Compound  Symmetry  System  Theory  Remark  c-axis length [angstrom]
CsNaCd₂Sb₂  P3̄m1  arsenic atom occupying an antimony lattice site (AsSb), 1 in every 8 substituted  r2SCAN meta-GGA  doubtful  9.604